fluorite-type PtSn₂; PET-OMAD-S (machine-learned potential); unit cell volume: 268.2 Å³; number of atoms in the cell: 12
tetragonal CuHf₂NZr [P4/mmm]; LDA; unit cell volume (5 atoms): 79.83 Å³
Na2CdPb [F-43m]; PET-MAD-S 1.6 (machine-learned potential); unit cell volume: 397.9 Å³; number of formula units Z: 4
trigonal Hf₂PtSe₆ [P-3m1]; r2SCAN+D4; unit cell volume: 220.2 Å³; number of atoms in the cell: 9
triclinic Al₃Co₂Ge₂Re [P-1]; r2SCAN; unit cell volume: 221.4 Å³; number of formula units Z: 2
tetragonal Mg₅Y [P4/mmm]; BEEF-vdW; unit cell volume: 145.5 Å³; number of formula units Z: 1
tetragonal GeNi₄Si [P4/mmm]; AM05; unit cell volume: 75.27 Å³; number of atoms in the cell: 6
tetragonal Co₂FeNi [P4/mmm]; MACE-MPA-0 (machine-learned potential); unit cell volume (4 atoms): 45.05 Å³; volume per atom: 11.26 Å³
cubic NbVW₂ [Fm-3m]; r2SCAN; unit cell volume: 250.1 Å³; number of atoms in the cell: 16
trigonal In₃O₁₄Si₂Sr₃Ta [P321]; r2SCAN; unit cell volume (Z = 1): 332.3 Å³
trigonal BeTe₃Zn₂ [P3m1]; PBEsol; unit cell volume: 155.9 Å³; number of formula units Z: 1
ZrTiSe4 [P-4m2]; MACE-MPA-0 (machine-learned potential); unit cell volume (6 atoms): 136.3 Å³; volume per atom: 22.72 Å³
BiSbSe2Te [R3m]; PBE+D3(BJ); unit cell volume (hexagonal axes): 433.3 Å³; number of formula units Z: 3
orthorhombic BaO₄Sr₃ [Cmmm]; HSE06; unit cell volume: 290.0 Å³; number of formula units Z: 2
Ti3Ga [Pmmn]; r2SCAN+rVV10+SOC; unit cell volume (Z = 2): 128.7 Å³
Zr6InSb [Pm-3]; PET-OMAD-S (machine-learned potential); unit cell volume (8 atoms): 171.8 Å³; volume per atom: 21.48 Å³
Cs4K2(O2)3 [Immm]; r2SCAN; unit cell volume: 569.8 Å³; number of formula units Z: 2
hexagonal Al₃Ir [P6₃/mmc]; rSCAN; unit cell volume (Z = 2): 121.9 Å³
hexagonal GeSi [P6₃mc]; PBE0-1/3; unit cell volume (8 atoms): 169.2 Å³
chalcopyrite As₂GeZn; MACE-MPA-0 (machine-learned potential); unit cell volume (Z = 4): 375.3 Å³; volume per atom: 23.46 Å³
Sn2Ge5C [R3m]; PET-MAD-S 1.6 (machine-learned potential); unit cell volume (hexagonal axes): 534.8 Å³; number of formula units Z: 3
rhombohedral In₂N₂Zr₃ [R-3m]; r2SCAN; unit cell volume (hexagonal axes): 349.4 Å³; number of atoms in the cell: 21
tetragonal MoNi₂W₅ [P-4m2]; PBEsol; unit cell volume: 115.0 Å³; number of atoms in the cell: 8; volume per atom: 14.37 Å³
hexagonal AgSb [P-6m2]; PET-MAD-S 1.6 (machine-learned potential); unit cell volume: 45.73 Å³; number of atoms in the cell: 2; volume per atom: 22.87 Å³